First-principles data

[PBEsol+DMFT] Co₂PdPt₂ [No. 12]: Sommerfeld constant = 104.15 mJ/(mol K²)